DFT results

With revPBE0, we obtain for lead beryllium zinc selenide (PbBeZn₂Se₄) in P3m1 a calculated bandgap energy of 1.75 eV.
With TM, we obtain for Heusler AlRu₂Ti a calculated bandgap energy of 0.00 eV.
With HSE06 hybrid DFT, we obtain for potassium cobalt platinum sulfide (K₂CoPt₂S₄) in C2/m a calculated bandgap energy of 1.93 eV.
With HSE06 hybrid DFT, we obtain for SnPrKTeSe₂ in P3m1 (remark: 4f levels left out) a calculated bandgap energy of 1.64 eV.
Calculations on C₆H₆NO₆PZn in P2₁/m with HSE06 hybrid DFT yield a calculated bandgap energy of 4.05 eV.
Calculations on the Sc-Fe-Zn compound Sc₆Fe₂Zn in Immm with r2SCAN meta-GGA yield a calculated bandgap energy of 0.00 eV.
With LDA (VWN), we obtain for ordered Ba₀.₅Sr₀.₅AgAs in P3̄m1 a calculated bandgap energy of 0.00 eV.
Calculations on niobium vanadium boride (Nb₃V₃B₄) in Amm2 with r2SCAN meta-GGA yield a calculated bandgap energy of 0.00 eV.
Calculations on LiAgZnSiSe3Te in P1 with HISS+SOC yield a calculated bandgap energy of 2.15 eV.
With rev-vdW-DF2, we obtain for calcium tantalum nitride (CaTa₂N₄) in R3̄m a calculated bandgap energy of 0.52 eV.
With evGW0@r2SCAN, we obtain for ordered W₀.₂₅Mo₀.₇₅S₀.₂₅Se₁.₇₅ in P3m1 (pressure: 3 GPa) a calculated bandgap energy of 0.89 eV.
Calculations on Sr2Fe2Ge2C in C2/m with HSE06 hybrid DFT yield a calculated bandgap energy of 0.00 eV.